monoclinic CuCd2InS4 (Cm) by MPB, on r2SCAN with the gap of HSE06 → least pitch of two waveguides at 1310 nm 1304 nm
Ca5Cu2Cd (I4/mcm) by r2SCAN meta-GGA → nearest neighbours (Cu–Cu) 2.47 Å, nearest neighbours (Ca–Cu) 3.05 Å, nearest neighbours (Ca–Cd) 3.35 Å